First-principles data

compound	symmetry	theory	result
HoCoAl	Amm2	DFT-PBE	volume of the unit cell 414.7 Å³; number of atoms in the cell 24
TiSe	Pnma	DFT (LDA)	volume of the conventional unit cell 131.9 Å³; number of atoms in the cell 8
ZrSn₂CuN	P4/mmm	r2SCAN+SOC	unit-cell volume (Z = 1) 93.23 Å³; volume per atom 18.65 Å³
LiLuPtGe	F-43m	PET-OMAD-S (machine-learned potential)	volume of the conventional unit cell 261.6 Å³; number of atoms in the cell 16
Tl₂HgSnS₄	I4̄2m	HSEsol	cell volume 402.1 Å³; number of formula units Z 2
Pb₂Sn₂S₃Te	Cm	DFT-PBEsol	unit cell volume (16 atoms) 424.0 Å³
Cu₂AuAl	I4/mmm	DFT-r2SCAN	unit cell volume 108.8 Å³; number of atoms in the cell 8
HfFeRhIn	P4/nmm	MACE-MPA-0 (machine-learned potential)	volume of the unit cell 128.9 Å³; number of formula units Z 2; volume per atom 16.11 Å³
TiBiO₄	Cmcm	DFT-r2SCAN	cell volume (24 atoms) 318.0 Å³
TiBiFe2O6	R3	DFT-PBEsol	volume of the unit cell (hexagonal axes, Z = 3) 338.1 Å³
In₂Al₂PAs₃	R3m	PET-OMat-S (machine-learned potential)	unit cell volume (hexagonal axes) 616.7 Å³; number of formula units Z 3
Li2Cu3	P-1	DFT-PBEsol	cell volume 129.9 Å³; number of atoms in the cell 10
Ge₂Mg₂S₃Te	Cm	WC	volume of the unit cell 337.7 Å³; number of atoms in the cell 16; volume per atom 21.11 Å³
KAsS₂	Cc	rev-vdW-DF2	unit cell volume (Z = 4) 456.2 Å³
SrNiO₂	Pmmn	r2SCAN+U	volume of the conventional unit cell 105.2 Å³; number of formula units Z 2
GaAlAsP	I212121	PET-MAD-S 1.6 (machine-learned potential)	volume of the unit cell 345.6 Å³; number of formula units Z 4; volume per atom 21.60 Å³
Mg₃HgSe₂Te₂	Pmmm	PET-OMat-S (machine-learned potential)	cell volume 199.8 Å³; number of formula units Z 1; volume per atom 24.97 Å³
CdNi₂Al	P4/mmm	DFT (LDA)	cell volume V 50.88 Å³; number of atoms in the cell 4
Ba6PN2	C2/m	DFT-r2SCAN	volume of the conventional unit cell 727.6 Å³; number of atoms in the cell 18; volume per atom 40.42 Å³
hexagonal CrSi₂	-	WC	volume of the conventional unit cell (9 atoms) 105.3 Å³
MnPd₁₂Ag₃	P4/mmm	DFT-r2SCAN	volume of the unit cell (Z = 1) 244.8 Å³
YOI	R3̄m	rVV10	unit cell volume (hexagonal axes, Z = 6) 431.7 Å³; volume per atom 23.98 Å³
LaTi2Al4	I4/mmm	TPSS	volume of the unit cell (14 atoms) 263.7 Å³
Zr₆Al₃CN₂	C2/m	DFT-HSE06	unit-cell volume (24 atoms) 396.1 Å³; volume per atom 16.50 Å³
MnV₂O₄	Fd3̄m	revPBE	cell volume 624.4 Å³; number of formula units Z 8; volume per atom 11.15 Å³
BPSe₄	P222	r2SCAN+rVV10	conventional cell volume (12 atoms) 289.4 Å³; volume per atom 24.12 Å³
K3Na2Sr3Nb4Mo4O24	P4/mmm	DFT-r2SCAN	unit cell volume (Z = 1) 500.4 Å³
Au₃NbTe₄	P4̄3m	DFT-PBEsol	volume of the conventional unit cell 237.6 Å³; number of atoms in the cell 8
TaSi3C2Ge2	P3m1	MACE-MPA-0 (machine-learned potential)	unit-cell volume 128.0 Å³; number of formula units Z 1
La₆NiAg₂	P2₁/c	DFT-r2SCAN	unit cell volume 573.5 Å³; number of formula units Z 2; volume per atom 31.86 Å³
BaFeSiO4	Pnma	PBE+U	unit cell volume (Z = 4) 422.5 Å³
ThOs₃Si₂	P6/mmm	DFT-r2SCAN	conventional cell volume (6 atoms) 99.78 Å³